Calculated properties

## Pt2NiTi [P4/mmm]
r2SCAN results
color coordinate L*: 84
redness (a*): -1
CIELAB b* (+ yellow, − blue): -4
C* value in CIELAB color space: 4

## GaTa2 [P6_3/mmc]
PBEsol results
density ρ: 14.51 g/cm^3
mean nearest-neighbor separation: 2.669 Å
a-axis lattice constant: 4.588 Å
lattice parameter c: 5.420 Å
average of the 11 shortest interatomic distances from the Ga site: 2.838 Å

## 2H-MoTe2 [P63/mmc]
DD-RSH-CAM with spin-orbit coupling results
calculated band gap E_g: 1.09 eV
experiment: band gap = 1.04 eV (unstrained, layered flake in photodetector)

## Zn12Ni5Y2 [R-3m]
r2SCAN results
ρλ along the worst axis: 19.3 ×10⁻¹⁶ Ω m²

## Ni2Mg2La [I4/mmm]
r2SCAN results
bare conduction-electron plasma energy E_p: 4.49 eV
minimum unscreened plasma energy over polarizations: 4.42 eV
lowest-energy plasmon: 11.63 eV
−Re(ε)/Im(ε) at a wavelength of 633 nm: 0.34
solar energy absorption of an opaque layer: 34 %
luminous transmittance T_lum for a 10 nm thin film: 23 %

## CaGeO3 perovskite [Pnma], ε_[001] = +0.5%, uniaxial
PBEsol results
lowest zone-center optical phonon frequency (negative if imaginary): 140.5 1/cm
average ε_∞: 4.566
n_avg (long-wavelength limit, mean over directions): 2.137

## rutile SnO2 [P4_2/mnm], Sn-site Ga adjacent to the O vacancy
r2SCAN results
remark: at or just beyond a band edge in HSE06
(1+/0) thermodynamic transition level above the valence band edge: 1.88 eV

## GaCdPr [P-62m]
r2SCAN results
avg. Bader charge (Pr): 1.35 e
avg. Bader charge (Cd): -0.34 e
avg. Bader charge (Ga): -1.01 e

## alpha-NbO2 [I41/a]
PBEsol results
ion-clamped dielectric constant: 14.5
experiment: electronic permittivity = 7.2 (low-temperature phase (distorted rutile), in the basal plane, 298 K, IR reflectance oscillator fit)

## KCu6AlAs2 [R-3m]
r2SCAN results
total magnetic moment per atom: 0.00 μ_B/atom

## OsTiLi4O6 [C2]
r²SCAN shifted to the HSE06 gap results
long-wavelength refractive index: 2.25
ion-clamped dielectric constant: 5.08
real part of the complex refractive index at 589 nm: 2.42
birefringence Δn at long wavelengths: 0.342
birefringence at a wavelength of 589 nm: 0.506
direct absorption onset at α = 1 μm⁻¹: 2.31 eV

## Fe3Rb5O6 [I-42d]
r²SCAN+U results
volume: 19.8 A^3/atom

## AlIn4AuSe8 [P-42m]
PBEsol results
formation enthalpy: -0.48 eV atom⁻¹

## Am3CmZr4O14 [R-3m]
r2SCAN results
bandgap calculated with spin–orbit coupling (SOC): 0.51 eV

## Cs2LiRuCl6 [P-3m1]
r²SCAN+rVV10 results
remark: without LO-TO splitting
top zone-centre optical mode: 352 1/cm

## KSbS2 [C2/c]
r²SCAN+rVV10 results
first-neighbor distance r(Sb–S): 2.44 Å
first-neighbor distance r(K–S): 3.17 Å

## zirconium dihydride (112) deposited on dicalcium aluminate (110)
r²SCAN+rVV10 with HSE06 band edges results
remark: this method failed a lab check: a barrier's change between two metals on one substrate
electron Schottky barrier: 1.37 eV
hole Schottky barrier: 3.91 eV

## t-ZrO2(001) with a Hf3Ge2(100) overlayer
r²SCAN+rVV10 results
remark: this method failed a lab check: work of separation
ideal work of separation (W_sep): 2.07 J m⁻²

## Ba2RhIrSn4 [Amm2]
r2SCAN results
ρλ along the worst axis: 32.6 ×10⁻¹⁶ Ω m²

## CrRb2I4 [I4/mmm]
r²SCAN+U+rVV10 results
first-neighbor distance r(Cr–I): 2.83 Å
first-neighbor distance r(Rb–I): 3.61 Å

## Mg4Hg2S2Te3Se [Cm]
optB88-vdW results
hole effective mass m_h* harmonically averaged over directions: 0.201 m_0

## WPdBaO6 [P312], (11-20) face, outermost layer O, subsurface O, from the bulk band edges
HSE06 results
surface ionization potential (IP): 7.68 eV

## TeS2 [C2], ultrathin sheet, number of layers: 2
r²SCAN+D3(BJ) results
surface ionization potential (IP): 5.77 eV

## LiMn3H6Se8O24 [R-3]
r²SCAN+U results
avg. Bader charge (Li): 0.92 e
avg. Bader charge (Mn): 1.90 e
avg. Bader charge (H): 0.64 e
avg. Bader charge (Se): 2.10 e
avg. Bader charge (O): -1.14 e

## Sr2Pt3SnGe4 [P-4m2]
r2SCAN results
ω_p: 4.31 eV
RMS Fermi velocity: 6.34 ×10⁵ m/s
product of electrical resistivity ρ and carrier mean free path λ: 18.2 ×10⁻¹⁶ Ω m²
smallest intraband plasma frequency: 2.57 eV
largest principal value of ω_p: 4.96 eV
ρ × λ (best axis): 14.2 ×10⁻¹⁶ Ω m²

## GaZr2Y [Cmcm]
r²SCAN+rVV10 results
bulk modulus: 76 GPa

## W2SeS3 [Pm], Se-on-W antisite defect, 1a (0, 0, 0)
r²SCAN+rVV10 with HSE06 band edges results
no. of unpaired electrons for defect charge 0: 0.00
no. of unpaired electrons for defect charge -1: 1
no. of unpaired electrons for defect charge -2: 0.00

## HfIn2CaO6 [R3]
r2SCAN results
shear elastic modulus: 63.4 GPa
elastic modulus (E): 168 GPa
Poisson's ratio: 0.32
density ρ: 6.90 g/cm^3
modulus of hydrostatic compression: 156 GPa
elastic anisotropy index Aᵁ: 0.19

## MgAgBO3 [P-1]
SevenNet-0 (machine-learned potential) results
remark: without LO-TO splitting
top zone-centre optical mode: 1184 1/cm

## BiZnBaF [P4/nmm]
r²SCAN+rVV10 results
reflectance at 450 nm: 47 %
reflectance at 550 nm: 43 %
reflectance at 633 nm: 38 %
reflectance at 650 nm: 37 %

## PdCaTeO6 [P-31c], T/K = 600
r2SCAN results
lattice thermal conductivity along the a axis: 8.2 W m-1 K-1
lattice thermal conductivity along [010]: 8.2 W m-1 K-1
lattice thermal conductivity along the c axis: 2.5 W m-1 K-1

## BaLi2Si [Pmmn], (011) face, outermost layer LiBa, subsurface Si
r2SCAN results
isotropic surface stress f (tensile positive): 0.5 N/m